Calculated properties

Q: What does r2SCAN give for ZrGeSi2O8 [C2/m, monoclinic]?
A: The volume of the conventional unit cell is 225.3 Å³ and the number of atoms in the cell is 24.

Q: What does PET-MAD-S 1.6 (machine-learned potential) give for NaSnN [P6_3mc, hexagonal]?
A: The volume of the conventional unit cell (6 atoms) is 105.5 Å³.

Q: What does rev-vdW-DF2 give for Ir2AlSi [Fm-3m]?
A: The volume of the conventional unit cell is 217.6 Å³ and the number of atoms in the cell is 16.

Task: estimate the r2SCAN result for FeCo2Ni [P4/mmm, tetragonal].
Answer: volume of the conventional unit cell (Z = 1) 43.80 Å³ and volume per atom 10.95 Å³